DFT results

We ran r2SCAN on Cu8Ir4Te7I8 (P3m1) and found that its total magnetic moment is 0.00 μB/formula unit.
When Cs2SnGeCl6 (Fm-3m) is calculated with r2SCAN+rVV10, the total magnetic moment is 0.00 μB/formula unit.